At the HSE06 hybrid DFT level, Sm₂NiIrO₆ double perovskite shows a unit cell volume (20 atoms) of 235.4 Å³.
At the r²SCAN+D3 level, Sr-åkermanite (strontium magnesium disilicate) in P4̄2₁m shows a unit cell volume (24 atoms) of 327.8 Å³.
According to r2SCAN meta-GGA, Cu5Sc3In2O10 in C2/m has a volume of the unit cell of 525.6 Å³ and a number of atoms in the cell of 40.
At the BLYP level, ilmenite-type CuVO₃ in R3̄ shows a cell volume V (hexagonal axes, 30 atoms) of 323.0 Å³.
According to SevenNet-0 (machine-learned potential), tetragonal MoCo₂Al in P4/mmm has a cell volume of 49.15 Å³ and a number of formula units Z of 1.
According to r2SCAN meta-GGA, monoclinic Tb₄Ga₁₃ in P2/m has a cell volume V of 341.9 Å³ and a number of formula units Z of 1.
At the DFT (PBEsol) level, Tl5AuO2Se in P4/mmm shows a conventional cell volume of 249.0 Å³ and a number of atoms in the cell of 9.
At the r2SCAN meta-GGA level, tetragonal BaPtSi₃ in I4mm shows a cell volume V of 197.3 Å³ and a number of formula units Z of 2.
At the HSE06 hybrid DFT level, Gd3TiO5N in Cmc21 shows a unit cell volume (Z = 4) of 566.0 Å³.
At the DFT (PBEsol) level, monoclinic Cu₂CdGeSTe₃ in Cm shows a unit cell volume (16 atoms) of 409.7 Å³ and a volume per atom of 25.60 Å³.
According to r2SCAN meta-GGA, Y2MgZrO6 in P21/c has a unit cell volume (Z = 2) of 244.0 Å³ and a volume per atom of 12.20 Å³.
At the r2SCAN meta-GGA level, alpha-YSF in P4/nmm shows a unit cell volume (Z = 2) of 97.24 Å³.
At the DFT (PBEsol) level, monoclinic Mg₂ZnCd₃O₆ in Cm shows a unit cell volume of 333.9 Å³ and a number of atoms in the cell of 24.
At the AM05 level, tetragonal MnFePdNi₅ in P4/mmm shows a unit cell volume of 90.34 Å³ and a number of atoms in the cell of 8.
According to DFT (PBE), rhombohedral strontium hafnate in R3m has a unit-cell volume (hexagonal axes, 15 atoms) of 212.7 Å³.
According to HSE06 hybrid DFT, tetragonal Ti₂Ag₃ in I4/mmm has a cell volume V of 174.0 Å³ and a number of formula units Z of 2.
According to r²SCAN+rVV10, rhombohedral ordered KSn₀.₅Ge₀.₅Br₃ in R3 has a volume of the conventional unit cell (hexagonal axes) of 1057 Å³ and a number of atoms in the cell of 30.
At the r2SCAN meta-GGA level, triclinic Li₅NbO₅ in P1̄ shows a volume of the unit cell of 215.2 Å³, a number of formula units Z of 2 and a volume per atom of 9.780 Å³.
At the HSE12 level, cubic Ca₂MnTeO₆ in Fm3̄m (remark: not the ground state) shows a cell volume (40 atoms) of 496.7 Å³.
At the DFT (PBEsol) level, K5RbBr6 in Cm shows a volume of the unit cell of 864.6 Å³ and a number of atoms in the cell of 24.
At the r2SCAN meta-GGA level, orthorhombic CoPt in Amm2 shows a unit cell volume of 160.3 Å³, a number of formula units Z of 6 and a volume per atom of 13.36 Å³.
At the vdW-DF3-opt2 level, Co3S4 in Fd-3m shows a cell volume of 789.0 Å³, a number of formula units Z of 8 and a volume per atom of 14.09 Å³.
According to vdW-DF2, tetragonal HfSnSi₂O₈ in I4̄m2 has a volume of the conventional unit cell (Z = 2) of 278.6 Å³.
According to r2SCAN meta-GGA, tetragonal Ti₄PtAg in P4/mmm has a volume of the unit cell of 99.56 Å³ and a number of formula units Z of 1.
According to r²SCAN+D3(BJ), tetragonal Rb₂RuO₂Cl₄ in I4/mmm has a unit-cell volume (Z = 2) of 448.8 Å³.
At the HSE06+D3 level, A-type praseodymium(III) oxide in P3̄m1 shows a volume of the conventional unit cell of 77.20 Å³, a number of formula units Z of 1 and a volume per atom of 15.44 Å³.
According to r2SCAN meta-GGA, rhombohedral ScRhO₃ in R3̄ has a cell volume (hexagonal axes, 30 atoms) of 334.2 Å³ and a volume per atom of 11.14 Å³.
At the PET-OMat-S (machine-learned potential) level, tetragonal Pt₃Cu in P4/mmm shows a cell volume (Z = 1) of 58.76 Å³ and a volume per atom of 14.69 Å³.
According to HSE06 hybrid DFT, orthorhombic LiNO₂ in Amm2 (remark: doubtful: it relaxed to a cell whose proportions differ from the given one's by over 8%) has a conventional cell volume (Z = 2) of 104.4 Å³.
According to DFT (PBE), NaB2F7 in C2/c has a volume of the unit cell (Z = 4) of 614.4 Å³.
At the SevenNet-0 (machine-learned potential) level, hexagonal LiTaTe₂ in P6₃/mmc shows a unit-cell volume (8 atoms) of 185.8 Å³.
According to DFT (PBE), tetragonal GaBP₂ in P4̄m2 has a unit-cell volume (Z = 1) of 63.76 Å³.